Simulation summary

crystal, symmetry, system, functional, theoretical band gap [eV]
C8H6O2N2S4, P-1, -, r2SCAN+rVV10, 1.24
Al2SSe2, Cc, +0.5% uniaxial strain along [001], DD-RSH-CAM, 4.17
dolomite-type barium titanium borate, -, -, GW (G0W0 from r2SCAN), 5.00
La2SnO5, Pbam, -, HSE06, 3.77
Sc4Pt2Ga, R-3m, -, r2SCAN, 0.00
In2RhS4, Imma, -, HSE06, 0.00
Sr3RuO6, C2/m, "-1.5% uniaxial strain along [100], other dimensions held", r2SCAN, 0.00
Rb3La2BiSe6, C2/m, -, r2SCAN+rVV10, 2.88
Ag2PAsO6, P-1, -, HISS, 3.34
Pt2Si, I4/mmm, "+3.6% biaxial strain in the (100) plane, other dimensions held", HSE06, 0.00
Rh4Zn3Si, R-3m, -, r2SCAN, 0.00
La5RhS4, I4/mmm, -, r2SCAN+rVV10, 0.00
FeHfCl6, P-31c, -, HSE06+D3, 3.72
AgZn3InS5, P1, -, TM, 1.41
SnHg3S4, P-43m, +2% biaxial strain in the (001) plane, evGW0@PBEsol, 0.84
Pd7Ni, Fm-3m, no spin, r2SCAN, 0.00